- Ta₂Os₂Ir₄GaCu₃S₁₆ (No. 121): HSE calculated minimum direct energy gap 1.13 eV, calculated SOC-corrected band gap 1.04 eV, density ρ 7.75 g/cm³, formation energy ΔEcp relative to the most competing phases 86 meV per atom
- K₂CeYO₄ (potassium cerium yttrium oxide) (No. 10): HSE calculated minimum direct energy gap 2.73 eV
- NiLu₈Ge₃O₂₀ (No. 1): HSE calculated minimum direct energy gap 1.78 eV
- Zn₃Al₂Te₆ (zinc aluminum telluride) (No. 146): HSE calculated minimum direct energy gap 2.53 eV
- LaMnInS₃ (lanthanum manganese indium sulfide) (No. 62): HSE calculated minimum direct energy gap 2.15 eV
- Fr₂KMnF₆ (francium potassium manganese fluoride) (No. 139): HSE calculated minimum direct energy gap 3.61 eV, calculated SOC-corrected band gap 3.58 eV
- Ba₂BO₃Br (No. 164): HSE calculated minimum direct energy gap 4.89 eV, calculated SOC-corrected band gap 4.89 eV
- AlHgSi₅As₃ (No. 1): r²SCAN+rVV10 calculated minimum direct energy gap 1.48 eV